crystal & space group & case & method & remark & result \\
\hline
Bi₂ErO₄I & P4/mmm, No. 123 & - & r²SCAN & 4f levels left out & computed least direct gap 2.27 eV \\
SnCaBa₂Se₄ & P2/m, No. 10 & p-type conduction & HSE06 with spin–orbit coupling & - & Seebeck coefficient at 300 K (doping 1e+18 per cm³) 513 μV/K; Seebeck coefficient at 300 K (doping 1e+19 per cm³) 322 μV/K; Seebeck coefficient at 300 K (doping 1e+20 per cm³) 174 μV/K; Seebeck coefficient at 300 K (doping 1e+21 per cm³) 81 μV/K \\
Sn₂Pu & Cmmm, No. 65 & - & PET-OMat-S (machine-learned potential) & doubtful: it relaxed to a cell whose proportions differ from the given one's by over 8% & formation energy -0.29 eV per atom \\
CoNi₃ & P6₃/mmc, No. 194 & +2.4% biaxial strain parallel to (0001) & GGA-PBEsol & - & lattice constant a 5.015 Å; lattice constant c 3.936 Å; density 9.103 g/cm³; mean distance to the nearest neighbour 2.439 Å; shortest distance from Ni to its first shell of neighbours 2.439 Å; longest distance from Ni to its first shell of neighbours 2.519 Å \\